At the hybrid DFT (HSE06) level, tetragonal BrCdF₂Tl [P4mm] shows a calculated band gap of 3.8 eV.
According to DFT (r2SCAN), cubic N₄NaZr₃ [Pm3̄m] has a V/N of 12 A^3/atom.
According to at 0 K, r2SCAN, orthorhombic B₃Ca₃LuO₉ [Ama2] has a largest clamped electro-optic coefficient of 3.54 pm/V, a constant-strain EO figure of merit n³r in the most favorable direction of 17.9 pm/V and a max. n³r^S/ε (ε parallel to the field) of 1.44 pm/V.
At the DFT (r2SCAN) level, rhombohedral C₃Co₂N₆ [R3̄c] shows a calculated band gap of 1.3 eV.